Simulation summary

triclinic AlBr3CuI [P1] | r2SCAN+rVV10 | formation energy -0.86 eV atom⁻¹